formula  space group  functional  result
ScTiAl4  #216  r2SCAN  unit cell volume (Z = 4) 407.3 Å³
Nb4Ru4C3N  I4mm  PBEsol  cell volume V (Z = 2) 287.3 Å³; volume per atom 11.97 Å³
BaBiO2Cl  Cmcm  LDA  unit cell volume 408.5 Å³; number of atoms in the cell 20
Ba3Cu2Cd2As4  #164  PBEsol  unit-cell volume (Z = 1) 277.6 Å³; volume per atom 25.23 Å³